Calculated properties

According to r²SCAN, GdThPd2 in Amm2 has an unsigned on-site spin magnetic moment (Gd, w/ SOC) of 7.11 μB and a total spin magnetic moment with spin-orbit coupling of 7.46 μB per formula unit.

At the r2SCAN+rVV10 level, Rb3Pa3TiS8 in R-3m shows an unsigned on-site spin magnetic moment (Pa, w/ SOC) of 0.96 μB and an unsigned on-site spin magnetic moment (Ti, w/ SOC) of 1.25 μB.